Within DFT (r2SCAN), Pd2Au2Zn5 in P-1 is found to have a η of the EFG at Pd of 0.98, an absolute value of the nuclear quadrupole coupling constant of palladium of 22.3 MHz and a highest Pd NQR frequency of 5.91 MHz.

Within DFT (r2SCAN), Au$_2$Si$_2$Yb in I4/mmm is found to have a η of the EFG at Si of 0.00.

Within DFT (r2SCAN), AuRuZn in P4/nmm is found to have a η of the EFG at Ru of 0.00, a principal component of the electric field gradient at the zinc site of -0.72 ×10²¹ V/m² and a η of the EFG at Zn of 0.00.

LaPd$_4$Sn$_{12}$ in Im-3 was studied in DFT (r2SCAN), where its η of the EFG at Sn equals 0.43.

PdPt2Au in R-3m was studied in DFT (r2SCAN), where its η of the EFG at Pd equals 0.00.

Within DFT (r2SCAN), B$_2$DyOs in Pnma is found to have a η of the EFG at B of 0.91, an absolute value of the nuclear quadrupole coupling constant of boron of 0.341 MHz and a highest B NQR frequency of 0.193 MHz.

Co$_4$Pt$_3$Rh in C2/m was studied in DFT (r2SCAN), where its η of the EFG at Rh equals 0.95.